r2SCAN meta-GGA gives Tl$_{4}$RbF$_{5}$ (I4/m) a m$_{e}$* of 0.77 m_0.
r²SCAN+rVV10 predicts that CuBrCl (Cm) has a m$_{e}$* of 5.50 m_0.
r²SCAN+D4 gives Au$_{3}$Rb$_{2}$KCs$_{3}$Cl$_{3}$ (Cm) a m$_{e}$* of 0.45 m_0.
r2SCAN meta-GGA predicts that Fe$_{2}$CaSrAs$_{2}$F$_{2}$ (P4mm) has a m$_{e}$* of 2.40 m_0.
DFT (PBEsol) gives Ag$_{3}$P (Pm$\bar{3}$m) a m$_{e}$* of 0.28 m_0.
r2SCAN meta-GGA gives ScNb$_{3}$P$_{6}$O$_{24}$ (R3) a m$_{e}$* of 7.20 m_0.
r2SCAN meta-GGA gives CeCd3P3 (P63/mmc) a m$_{e}$* of 8.20 m_0.
vdW-DF-cx gives Cd$_{2}$GeS$_{4}$ (I$\bar{4}$2m) a m$_{e}$* of 0.22 m_0.
r²SCAN+rVV10 gives SnTlBr$_{3}$ (R3c) a m$_{e}$* of 0.83 m_0.
AM05 predicts that KCaSbI6 (P312) has a m$_{e}$* of 1.35 m_0.
r2SCAN meta-GGA gives Cr$_{4}$AlLiS$_{8}$ (F$\bar{4}$3m) a m$_{e}$* of 1.10 m_0.
r²SCAN+D3(BJ) predicts that InAlO$_{2}$Cl$_{2}$ (Pmm2) has a m$_{e}$* of 0.43 m_0.